Within r2SCAN, SiO2 [C2/m] is found to have a conventional cell volume (60 atoms) of 706.2 Å³ and a volume per atom of 11.77 Å³.

VAlGe [P4/nmm] was studied in r2SCAN, where its cell volume (6 atoms) equals 92.14 Å³.

Within PBE+D3, calcite CaCO3 [R-3c] is found to have a cell volume V (hexagonal axes) of 374.1 Å³ and a number of formula units Z of 6.

Within PET-OMAD-S (machine-learned potential), WReO6 [P4/mmm] is found to have a unit cell volume (8 atoms) of 107.9 Å³ and a volume per atom of 13.49 Å³.

Within revPBE, K2Si2O5 [Cc] (remark: it relaxed far from the starting structure) is found to have a cell volume V (108 atoms) of 1809 Å³ and a volume per atom of 16.75 Å³.

Within MACE-MPA-0 (machine-learned potential), TaMoCo4 [F-43m] is found to have a conventional cell volume (24 atoms) of 297.6 Å³.

Within r2SCAN, Cr4MnCoS8 [F-43m] is found to have a unit-cell volume (Z = 4) of 1004 Å³.

Within r2SCAN, Fe4TaSi [P63mc] is found to have a unit-cell volume of 150.0 Å³ and a number of formula units Z of 2.